HSE06+BSE run on LaYO3 (space group P2/m) finished: 589 nm refractive index with excitonic contributions included = 2.155